Calculated properties

1. monoclinic PtPdB (P2/m): DFT (r2SCAN) product of resistivity and electron mean free path along the least favourable axis 21.0 ×10⁻¹⁶ Ω m²
2. orthorhombic Al₂GaPAs₂(001) surface (Immm), t_film = 22.7 Å: r2SCAN+D3(BJ) (remark: doubtful: it includes the strain energy of another functional's geometry) surface energy σ 0.92 J m-2